r²SCAN+rVV10 predicts that C₁₁H₁₄ClNOS [P2₁] has an effective electron mass at 3° to the a direction of 1.8 m_e, an electron effective mass along [010] of 4.4 m_e and an electron effective mass m_e* at 3° from the (001) normal of 12 m_e.
r²SCAN+rVV10 gives CsKLi₂Se₂ [P4mm] a conduction-band effective mass parallel to the ab plane of 0.35 m_e and an electron effective mass along [001] of 0.29 m_e.
r²SCAN predicts that Cs₃NaSi₄ [Cmcm] has an electron effective mass along a of 0.43 m_e, an electron effective mass along [010] of 0.44 m_e and an electron effective mass along [001] of 0.53 m_e.
r²SCAN predicts that NaBiWMoO₈ [I4̄] has a conduction-band effective mass parallel to the ab plane of 0.90 m_e.
r²SCAN predicts that Bi₃TiNbO₉ [I4mm] has a conduction-band effective mass parallel to the ab plane of 0.31 m_e.
r²SCAN gives CaNiOTe [P21/m] an electron effective mass along a of 0.76 m_e and an electron effective mass along [010] of 0.91 m_e.
r²SCAN+rVV10 gives CsScGeBr₆ [P312] a conduction-band effective mass parallel to the ab plane of 34 m_e.
r²SCAN+rVV10 gives CsMgNpTe₃ [Cmcm] an electron effective mass along a of 2.6 m_e, an electron effective mass along [001] of 2.7 m_e and an electron effective mass along [010] of 28 m_e.
r²SCAN gives RaCu2S2 [I4/mmm] a conduction-band effective mass parallel to the ab plane of 0.26 m_e and an electron effective mass along [001] of 4.4 m_e.
r²SCAN+rVV10 predicts that C11H5AuCl2F5N [P-1] has an electron effective mass along [010] of 0.33 m_e, an electron eff. mass (13° off the (100) normal) of 18 m_e and a m_e* (⊥ ab) of 26 m_e.
r²SCAN+rVV10 gives KSbCl₆ [C2/c] an electron effective mass along [010] of 1.0 m_e, an electron effective mass m_e* at 15° from the (001) normal of 1.1 m_e and an effective electron mass at 15° to the a direction of 1.6 m_e.
r²SCAN+rVV10 gives Hg₂SnBr₆ [P1̄] an effective mass of electrons at an angle of 15° to [11̄0] of 0.57 m_e, an effective mass of electrons at an angle of 16° to [110] of 1.2 m_e and an electron effective mass m_e* at 4° from the (001) normal of 9.5 m_e.
r²SCAN+rVV10 predicts that NH₄ZrF₅·H₂O [P2₁/c] has an electron effective mass along a of 12 m_e.
r²SCAN predicts that KCrOsO6 [P312] has a conduction-band effective mass parallel to the ab plane of 7.3 m_e and an electron effective mass along [001] of 14 m_e.
r²SCAN gives CsBeVO₄ [Pnma] an electron effective mass along [001] of 2.2 m_e, an electron effective mass along a of 3.6 m_e and an electron effective mass along [010] of 3.8 m_e.
r²SCAN+U predicts that RbTl₂MoF₆ [P2₁/c] has a m_e* (⊥ ab) of 0.43 m_e, an electron effective mass along a of 0.65 m_e and an electron effective mass along [010] of 0.72 m_e.
r²SCAN+rVV10 predicts that C₁₉H₁₅O₂P [P1̄] has an effective electron mass at 8° to the a direction of 5.6 m_e, an electron effective mass at 23° from the normal to the ac plane of 24 m_e and an effective mass of electrons at an angle of 16° to [011̄] of 33 m_e.
r²SCAN+rVV10 gives CsNaWS₄ [P2₁/m] an electron effective mass along [010] of 0.70 m_e, an effective electron mass at 3° to the a direction of 1.6 m_e and an electron effective mass m_e* at 3° from the (001) normal of 4.0 m_e.
r²SCAN+rVV10 gives Rb₂SrUSe₄ [P2/m] an effective electron mass at 2° to the a direction of 2.0 m_e and an electron effective mass along [010] of 2.0 m_e.
r²SCAN predicts that Na₂CeF₆ [P321] has an electron effective mass along [001] of 24 m_e.
r²SCAN+rVV10 gives Cs₂YbIBrCl₂ [I4mm] a conduction-band effective mass parallel to the ab plane of 0.36 m_e and an electron effective mass along [001] of 0.35 m_e.
r²SCAN gives SrPdF₅ [C2/c] an electron effective mass along [010] of 1.6 m_e, an electron eff. mass (2° off the (100) normal) of 6.7 m_e and an electron effective mass at 2° from the c axis of 12 m_e.
r²SCAN+rVV10 predicts that CsRb2Ca2Cl7 [I4/mmm] has a conduction-band effective mass parallel to the ab plane of 0.46 m_e and an electron effective mass along [001] of 0.55 m_e.
r²SCAN+rVV10 predicts that Ba₅Sb₈S₁₇ [C2/c] has an electron effective mass along a of 0.51 m_e, an electron effective mass along [010] of 0.77 m_e and a m_e* (⊥ ab) of 23 m_e.